Calculations on Fe12NdB6 (R-3m, rhombohedral) with DFT (r2SCAN) yield a unit cell volume (hexagonal axes, 57 atoms) of 604.2 Å³. With PET-OMAD-S (machine-learned potential), we obtain for MoWSi4 (Cmmm) a unit cell volume of 159.9 Å³ and a number of atoms in the cell of 12. With DFT (r2SCAN), we obtain for Ga2BiSe4 (P4/nnc, tetragonal) a unit cell volume of 784.8 Å³, a number of formula units Z of 4 and a volume per atom of 28.03 Å³. With DFT (LDA), we obtain for Sb2Se2Te (R3m, rhombohedral) a unit cell volume (hexagonal axes, 15 atoms) of 411.6 Å³. With MACE-MPA-0+D3(BJ) (machine-learned potential), we obtain for LaSi2NbO8 (I-4m2, tetragonal) a unit cell volume of 288.7 Å³ and a number of formula units Z of 2. Calculations on Al6Zn2Rh (P-62m, hexagonal) with MACE-MPA-0 (machine-learned potential) yield a unit cell volume of 139.9 Å³ and a number of atoms in the cell of 9. With DFT-PBEsol, we obtain for Ga2Zn2Ca2Sr (R-3m, rhombohedral) a unit cell volume (hexagonal axes) of 521.0 Å³, a number of atoms in the cell of 21 and a volume per atom of 24.81 Å³. With DFT (r2SCAN), we obtain for InAgZr (F-43m, cubic) a unit cell volume of 271.0 Å³ and a number of atoms in the cell of 12. Calculations on MgCa5S6 (C2/m, monoclinic) with DFT-PBEsol yield a unit cell volume (24 atoms) of 518.1 Å³ and a volume per atom of 21.59 Å³. Calculations on SnRhTi (P63/mmc, hexagonal) with r2SCAN+D3(BJ) yield a unit cell volume of 98.81 Å³ and a number of atoms in the cell of 6. Calculations on olivine iron thiogermanate with DFT (r2SCAN) yield a unit cell volume (28 atoms) of 523.9 Å³. Calculations on Ti4C2SnP (P-6m2, hexagonal) with DFT-PBEsol yield a unit cell volume (8 atoms) of 107.2 Å³. Calculations on Sn3Cd4S7 (Imm2, orthorhombic) with PET-OMAD-S (machine-learned potential) yield a unit cell volume of 597.0 Å³ and a number of atoms in the cell of 28. Calculations on PbAuY (F-43m, cubic) with DFT-PBEsol yield a unit cell volume of 305.0 Å³, a number of atoms in the cell of 12 and a volume per atom of 25.42 Å³. Calculations on Zn6AgRh5 (Immm, orthorhombic) with DFT (r2SCAN) yield a unit cell volume of 325.7 Å³ and a number of formula units Z of 2. Calculations on VTaSiC3 (P3m1) with mBEEF yield a unit cell volume (Z = 1) of 71.27 Å³. Calculations on Al4InAs4Sb (R3m, rhombohedral) with DFT (r2SCAN) yield a unit cell volume (hexagonal axes) of 756.5 Å³, a number of formula units Z of 3 and a volume per atom of 25.22 Å³. With MS-PBEl, we obtain for Mo5NbTa2 (I4/mmm, tetragonal) a unit cell volume (Z = 2) of 260.7 Å³ and a volume per atom of 16.29 Å³. With r2SCAN+rVV10, we obtain for ZnBaSb2 (P4/nmm, tetragonal) a unit cell volume of 237.9 Å³, a number of formula units Z of 2 and a volume per atom of 29.74 Å³. With r2SCAN+U+rVV10, we obtain for CsWMoCl7 (P21) a unit cell volume of 525.0 Å³ and a number of formula units Z of 2. With SevenNet-l3i5 (machine-learned potential), we obtain for rock-salt ZrN (Fm-3m) a unit cell volume (Z = 4) of 98.26 Å³. Calculations on hexagonal InNi2 (P63/mmc, hexagonal) with DFT-PBEsol yield a unit cell volume of 80.75 Å³, a number of formula units Z of 2 and a volume per atom of 13.46 Å³. With EAM (force field), we obtain for Co3FePdNi3 (P4mm) a unit cell volume of 93.02 Å³ and a number of formula units Z of 1. With hybrid DFT (HSE06), we obtain for cadmium dichloride (R-3m, rhombohedral) a unit cell volume (hexagonal axes) of 262.7 Å³ and a number of formula units Z of 3.